Simulation summary

MnGa2O4 [I-4], at 600 K by r2SCAN+U -> intragranular κ<sub>lat</sub> along the a axis (grain size 100 nm) 4.2 W/mK, lattice thermal conductivity along the b axis within a single 100 nm grain 4.2 W/mK, c-axis lattice thermal conductivity of a single 100 nm grain 5.6 W/mK